rutile iridium(IV) oxide (biaxial ε$_∥$ = -1.2%, (110) plane) was studied in LAK, where its density of states N(E) averaged over approximately E$_F$ ± 0.2 eV equals 0.471 states/eV per atom.
monoclinic V$_2$Pd$_8$Sb (C2/m) was studied in DFT-r2SCAN, where its volume equals 15.2 A^3/atom.
Within DFT-r2SCAN, Al4PAs3 (Amm2) is found to have a bulk elastic modulus of 80 GPa.
hexagonal BaTiGe$_3$O$_9$ (P$\bar{6}$c2) was studied in DFT-r2SCAN, where its E(VB) − E(VB−1) equals 0.04 eV.
PrRuSi2 (P21/m) was studied in DFT-r2SCAN, where its plasma energy equals 3.62 eV, its Fermi-surface rms average of v$_F$ equals 4.78 ×10⁵ m/s, its ρλ equals 20.7 ×10⁻¹⁶ Ω m², its ω$_p$,min equals 2.93 eV, its max. plasma freq. equals 4.01 eV and its best-axis ρλ equals 16.6 ×10⁻¹⁶ Ω m².
orthorhombic YAg$_7$Zn$_5$ (Imm2) was studied in DFT-r2SCAN, where its ε$_1$ at 633 nm equals -18 and its dielectric loss factor ε″ at 633 nm wavelength equals 13.
orthorhombic La$_2$NiSn (Pnma) was studied in DFT-r2SCAN, where its interband ε$_2$ at 3 eV equals 12 and its interband ε$_2$ at 5 eV equals 8.0.
cubic Cs$_2$TlBiF$_6$ (Fm$\bar{3}$m) was studied in DFT-r2SCAN, where its average Bader volume of Cs equals 39.6 Å3, its average Bader volume of Tl equals 27.7 Å3, its average Bader volume of Bi equals 17.1 Å3 and its average Bader volume of F equals 18.4 Å3.